* Ni4Sb2O9 [Cc, #9]: r2SCAN+U unit cell volume 637.8 Å³, number of atoms in the cell 60
* D022 ZrAl3 [I4/mmm]: MS2 unit cell volume (Z = 2) 139.2 Å³